Calculated properties

compound & space group & method & result \\
\hline
Cd3 S1 Se2 & I-4m2 & DFT-PBEsol & conventional cell volume 324.6 Å³; number of formula units Z 2; volume per atom 27.05 Å³ \\
As1 B1 Ga2 P2 & I-4m2 & MACE-MPA-0 (machine-learned potential) & conventional cell volume 217.6 Å³; number of formula units Z 2; volume per atom 18.13 Å³ \\
Pt3PdGeSi3 & Pm & SevenNet-l3i5 (machine-learned potential) & conventional cell volume 125.9 Å³; number of atoms in the cell 8 \\
Ge1 S2 Sn1 & P4mm & rVV10 & conventional cell volume (4 atoms) 98.41 Å³ \\
hcp lanthanum & - & DFT-PBE & conventional cell volume 75.78 Å³; number of atoms in the cell 2; volume per atom 37.89 Å³ \\
Rb2(N3)Br & P4/mbm & r2SCAN+rVV10 & conventional cell volume (12 atoms) 278.0 Å³ \\
Ni1 Ru2 & C2/m & DFT-r2SCAN & conventional cell volume (Z = 4) 151.8 Å³ \\
Mn2Zn3Sb4 & P-3m1 & r2SCAN+rVV10 & conventional cell volume 388.6 Å³; number of formula units Z 2 \\
BaCu2Te2 & I4/mmm & DFT-r2SCAN & conventional cell volume 258.8 Å³; number of formula units Z 2; volume per atom 25.88 Å³ \\
reidite (zirconium silicate) & - & DFT-PBEsol & conventional cell volume (24 atoms) 235.0 Å³ \\
NbW3Se3S5 & Pm & rev-vdW-DF2 & conventional cell volume (Z = 1) 233.0 Å³ \\
BaNiSb & P213 & DFT-r2SCAN & conventional cell volume (Z = 4) 329.7 Å³ \\
Bi2 Pb2 S7 & Imma & DFT-r2SCAN & conventional cell volume 1173 Å³; number of formula units Z 4; volume per atom 26.65 Å³ \\
Hf1 Mg2 Pt4 Sc1 Sr2 & C222 & MACE-MPA-0 (machine-learned potential) & conventional cell volume (20 atoms) 461.1 Å³ \\
Al4P3As & R3m & PBE+D3(BJ) & conventional cell volume (hexagonal axes) 501.6 Å³; number of atoms in the cell 24; volume per atom 20.90 Å³ \\
O3 Se1 Si2 & Ima2 & r2SCAN+rVV10 & conventional cell volume (24 atoms) 440.6 Å³; volume per atom 18.36 Å³ \\
Mg5Rh6Si & Cmmm & SevenNet-0 (machine-learned potential) & conventional cell volume 351.7 Å³; number of atoms in the cell 24 \\
Cu1 O3 Y1 & R-3c & DFT-PBEsol & conventional cell volume (hexagonal axes) 315.4 Å³; number of formula units Z 6; volume per atom 10.51 Å³ \\
wurtzite lithium bromide & - & PBEsol+D3 & conventional cell volume (4 atoms) 94.72 Å³ \\
C10H16N2O8Pd & P1 & r2SCAN+rVV10 & conventional cell volume (37 atoms) 305.6 Å³ \\
Al1 B1 Li2 Se4 & I-4 & DFT-HSE06 & conventional cell volume (16 atoms) 326.7 Å³ \\
La8 O3 Se1 & Cm & DFT-r2SCAN & conventional cell volume 674.4 Å³; number of formula units Z 2 \\
Ir1 Rb1 S2 & R-3m & DFT-r2SCAN & conventional cell volume (hexagonal axes, Z = 3) 252.8 Å³ \\
F1 H1 O1 Zn1 & Pmn21 & DFT (LDA) & conventional cell volume (Z = 2) 69.16 Å³ \\
B4 Ir3 La2 Rh3 & P2/m & DFT-r2SCAN & conventional cell volume (12 atoms) 165.2 Å³ \\
F8 Hg1 O2 V2 & P-1 & r2SCAN+rVV10 & conventional cell volume (Z = 1) 163.0 Å³; volume per atom 12.54 Å³ \\
Co1 Li5 Ni2 Si4 & P-3m1 & DFT-PBEsol & conventional cell volume 136.3 Å³; number of atoms in the cell 12 \\
Bi2 O12 Sb1 Sc3 & P2/c & r2SCAN+rVV10 & conventional cell volume 439.6 Å³; number of atoms in the cell 36 \\
Ag5 Sr1 & F-43m & PET-OMAD-S (machine-learned potential) & conventional cell volume 480.1 Å³; number of atoms in the cell 24 \\
Al1 Cd3 Pt4 & I4/mmm & HSEsol & conventional cell volume 254.5 Å³; number of formula units Z 2 \\
La1 Nb1 O6 Pt1 & P21/m & DFT-r2SCAN & conventional cell volume 464.4 Å³; number of formula units Z 4 \\
Ca1 Cd2 Cl8 Mg1 & P2/m & MACE-MPA-0+D3(BJ) (machine-learned potential) & conventional cell volume (12 atoms) 292.0 Å³ \\